First-principles data

| crystal | space group | functional | result |
|---|---|---|---|
| FePdCo | I4mm | DFT (PBE) | volume of the conventional unit cell (6 atoms) 77.90 Å³; volume per atom 12.98 Å³ |
| InGa3As3Sb | P3m1 | MS1 | volume of the conventional unit cell 207.9 Å³; number of atoms in the cell 8 |
| ordered Ge0.2Si0.8C | R3m | PET-OMat-S (machine-learned potential) | volume of the conventional unit cell (hexagonal axes) 324.5 Å³; number of atoms in the cell 30 |
| HgMgTe2 | I-42d | HSE06 hybrid DFT | volume of the conventional unit cell 552.1 Å³; number of formula units Z 4 |
| FePt2 | Immm | r2SCAN meta-GGA | volume of the conventional unit cell 86.88 Å³; number of atoms in the cell 6 |
| half-Heusler NiYSb | - | HSE06+D3 | volume of the conventional unit cell 239.5 Å³; number of atoms in the cell 12; volume per atom 19.96 Å³ |
| Au2NiFe | P4mm | PET-OMat-S (machine-learned potential) | volume of the conventional unit cell (4 atoms) 58.95 Å³; volume per atom 14.74 Å³ |
| hcp Pd | P63/mmc | DFT-LDA | volume of the conventional unit cell 28.50 Å³; number of atoms in the cell 2 |